Task: estimate the HSE06 hybrid DFT result for NaAlTe2 (space group I-42d, #122).
Answer: unit cell volume (16 atoms) 544.5 Å³ and volume per atom 34.03 Å³

Q: What does EAM (force field) give for PtFe2 (space group P-3m1, #164)?
A: The unit cell volume is 36.89 Å³ and the number of atoms in the cell is 3.

Q: What does PET-OMAD-S (machine-learned potential) give for YS (space group Immm, #71)?
A: The conventional cell volume is 81.28 Å³, the number of atoms in the cell is 4 and the volume per atom is 20.32 Å³.

Task: estimate the BEEF-vdW result for CdLaLuSiO6 (space group R3, #146).
Answer: volume of the unit cell (hexagonal axes) 373.6 Å³, number of formula units Z 3 and volume per atom 12.45 Å³

Task: estimate the r2SCAN+rVV10 result for Ti4CoBi2 (space group I4/mcm, #140).
Answer: unit cell volume 534.8 Å³, number of atoms in the cell 28 and volume per atom 19.10 Å³

Q: What does DFT (PBEsol) give for Ti2MnIr2PdIn2 (space group P-4m2, #115)?
A: The conventional cell volume (8 atoms) is 121.5 Å³.

Q: What does r2SCAN meta-GGA give for Hf4Sb2N3 (space group P-3m1)?
A: The cell volume V is 150.5 Å³, the number of formula units Z is 1 and the volume per atom is 16.72 Å³.

Task: estimate the DFT (PBEsol) result for KLaZr2O6 (space group P4/mmm, #123).
Answer: unit-cell volume 139.2 Å³ and number of formula units Z 1

Q: What does DFT (PBE) give for monoclinic Cr3Se4 (space group C2/m)?
A: The unit cell volume (Z = 2) is 280.1 Å³.

Q: What does DFT (PBEsol) give for TaNbPt2Pd8 (space group C2/m, #12)?
A: The unit cell volume is 359.0 Å³ and the number of formula units Z is 2.

Q: What does GFN1-xTB (tight binding) give for Co3IrSi4 (space group R3, #146)?
A: The conventional cell volume (hexagonal axes) is 296.7 Å³ and the number of atoms in the cell is 24.

Q: What does DFT-LDA give for VZn2Al (space group P4/mmm)?
A: The cell volume (4 atoms) is 52.52 Å³.

Q: What does DFT (PBEsol) give for AlPt2Cu5 (space group C2/m, #12)?
A: The conventional cell volume (Z = 2) is 202.5 Å³.

Task: estimate the r2SCAN meta-GGA result for PdReN2 (space group P-6m2, #187).
Answer: volume of the unit cell (4 atoms) 44.52 Å³

Q: What does DFT (PBEsol) give for In2GaAlSb4 (space group Amm2)?
A: The unit cell volume is 507.7 Å³ and the number of formula units Z is 2.

Task: estimate the PET-OMAD-S (machine-learned potential) result for BePbAs2 (space group R3m, #160).
Answer: unit cell volume (hexagonal axes, Z = 3) 276.1 Å³